{"compound": "BaGdCl5", "space_group": "No. 15", "method": "r²SCAN+U, at the ground state's structure", "estimated energy of the trivalent cerium 5d state below the bottom of the conduction band [eV]": 0.71}
{"compound": "K3Gd(BO3)2", "space_group": "Pnma", "method": "r²SCAN+U, at the ground state's structure", "estimated energy of the trivalent cerium 5d state below the bottom of the conduction band [eV]": -0.12}
{"compound": "Cs2LuYSi2S8", "space_group": "No. 5", "method": "PBEsol, at the ground state's structure", "estimated energy of the trivalent cerium 5d state below the bottom of the conduction band [eV]": 0.62}
{"compound": "Y3Si6N11", "space_group": "P4bm", "method": "PBEsol, at the ground state's structure", "estimated energy of the trivalent cerium 5d state below the bottom of the conduction band [eV]": 0.69}
{"compound": "LaLuO3", "space_group": "No. 73", "method": "r²SCAN+U, at the ground state's structure", "estimated energy of the trivalent cerium 5d state below the bottom of the conduction band [eV]": 0.28}